Formula & Symmetry & Case & Theory & Remark & Result \\
\hline
Cs$_2$S$_5$O$_{16}$ & P2$_1$, #4 & - & r2SCAN & - & elastic stiffness constant C$_{44}$ 6.1 GPa; elastic stiffness constant C$_{55}$ 6.8 GPa; elastic stiffness constant C$_{66}$ 6.5 GPa; elastic stiffness constant C$_{15}$ 0.7 GPa; elastic stiffness constant C$_{25}$ 0.4 GPa; elastic stiffness constant C$_{35}$ -1.4 GPa \\
Na$_3$B$_3$O$_4$(OH)$_4$ & Cc, #9 & - & HSE06 & - & computed smallest valence-to-conduction band separation at the same k-point 6.71 eV; computed fundamental gap including spin–orbit effects 6.67 eV \\
intermetallic LaNiAuAl$_2$ & P4/nmm, #129 & - & r2SCAN & - & density of states at the Fermi energy 0.69 per eV per atom \\
intermetallic V$_2$RuPt$_8$ & C2/m, #12 & Ru-99 Mossbauer data & r2SCAN & - & Ru IS vs. Ru metal -0.45 mm/s; ruthenium nuclear quadrupole coupling e²Qq -0.16 mm/s; electric field gradient V$_{zz}$ at Ru -2.10 ×10²¹ V/m²; asymmetry parameter of the electric field gradient at Ru 0.43 \\
Cu3GaAl2Se6 & C2 & Ga on Al's site, site 2a at 0 0.5 0, in the growth that favours it most & r²SCAN with HSE06 band edges & - & formation energy (E$_F$ = E$_g$/2) 0.00 eV \\
intermetallic HfCu$_4$Be & R3m, #160 & - & r2SCAN & - & reflectance at 450 nm 58 %; reflectance at 550 nm 64 %; reflectance at 633 nm 70 %; reflectance at 650 nm 71 % \\
Al$_3$BC$_3$ & P6$_3$/mmc, #194 & - & r2SCAN & - & nearest-neighbour B–C distance 1.44 Å; nearest-neighbour Al–C distance 1.97 Å \\
barium mercury germanide (BaHgGe) & P6$_3$/mmc, #194 & with the lattice vectors of BaHgSn & PBEsol & doubtful & DOS within ~0.2 eV of E$_F$ 0.139 states/eV per atom \\
zirconium indium nitride (Zr$_2$InN) & Cmcm, #63 & (001) surface plane, thickness t = 6.9 Å & r2SCAN & - & mean nearest-neighbour distance 2.407 Å; film thickness t from the outermost nuclear positions 5.086 Å; closest atom–atom distance 2.193 Å \\
MnFe2Ni & P4mm & - & MEAM (force field) & without LO-TO splitting & highest-frequency Γ mode without LO–TO splitting 253 cm^-1 \\
cubic indium germanate & - & Cl incorporated on the O sublattice (Cl$_{O}$), 48f site at (0.42, 0.12, 0.12), most favorable growth conditions for the defect & r²SCAN with HSE06 band edges & further charges may be stable & formation energy (charge 0, Fermi level at VBM) 3.28 eV \\
potassium calcium thorium fluoride (K$_2$CaThF$_8$) & I$\bar{4}$m2, #119 & - & r2SCAN & - & heat of formation -3.95 eV atom⁻¹ \\
intermetallic Zr$_4$Pt & I4/mmm, #139 & - & r2SCAN & - & absorption cross section per unit volume of a small sphere in water from 400 to 700 nm 15 μm²/μm³; absorption cross section per unit volume of a small sphere in water from 700 to 1350 nm 4.2 μm²/μm³ \\
Zr6CO2 & P-31m & - & r2SCAN & - & ε$_2$ at 3 eV excluding the intraband (Drude) term 13; ε$_2$ at 5 eV excluding the intraband (Drude) term 7.4 \\
intermetallic Pt$_2$Cu$_2$Au$_3$ & P$\bar{1}$, #2 & - & r2SCAN & - & absorption cross section per unit volume of a small sphere in water from 400 to 700 nm 19 μm²/μm³; absorption cross section per unit volume of a small sphere in water from 700 to 1350 nm 4.5 μm²/μm³ \\
strontium indium ruthenium oxide (Sr$_2$InRuO$_6$) & P2$_1$/c, #14 & - & r2SCAN & - & 2p orbital population per O atom (occupied states) 5.0; band center ε_2p − E$_{VBM}$ of occupied O states -2.58 eV \\
(111)-oriented intermetallic NiCu$_2$Zn surface & P4/mmm, #123 & slab: large & r2SCAN & - & r²SCAN adsorption energy of H -0.72 eV; CH$_3$ adsorption energy (r2SCAN) 0.43 eV; r²SCAN adsorption energy difference ΔE_H − ΔE_CH$_3$ -1.15 eV \\
ZnInGaTe4 & I-4 & - & HSE06 + SOC & - & σ/τ (undoped, 900 K) 0.00034 ×10¹⁸ per Ω m s \\
Pnma Co2Si(001) on P3221 SiO2(10-10) & - & - & r²SCAN+rVV10 & - & minimum atom–atom distance between film and substrate 1.72 Å \\
Y2Rh12As7 & P-3 & - & r2SCAN & - & Bader volume averaged over Y sites 14.6 Å^3; Bader volume averaged over Rh sites 16.4 Å^3; Bader volume averaged over As sites 14.9 Å^3 \\
C20H15OPS2 & P-1 & - & r²SCAN+rVV10 shifted to the HSE06 gap & - & n (λ = 589 nm, E at 32° to b) 1.80; index of refraction at 18° to the a-axis for a wavelength of 589 nm 2.04; refractive index at 589 nm at 33° to the c axis 2.18 \\
monoclinic HfO2 & P21/c & B on Hf's site & r²SCAN with HSE06 band edges & - & zero-phonon line (ZPL) for electron capture at q = 0 4.55 eV; Franck–Condon relaxation energy on electron trapping by the 0 charge state 1.27 eV; average phonon energy ⟨ħω⟩ for electron trapping at a defect of charge 0 59 meV; lower bound on the electron–phonon coupling strength (Huang–Rhys S) for electron capture at defect charge 0 21.5; classical ΔE$_b$ for nonradiative electron capture at charge 0 2.12 eV; photoluminescence peak energy for radiative recombination of a conduction-band electron with the defect in charge state 0 3.28 eV \\
Be6Te5O & P31m & - & PET-OMAD-S (machine-learned potential) & - & average volume per atom 18.7 Å³ per atom \\
chalcopyrite zinc tin phosphide & - & temperature: 600, bands: hse06, carriers: electrons, doping: 19 & strained cells' stresses (r²SCAN) & - & P-wave modulus (AMSET input) 132 GPa \\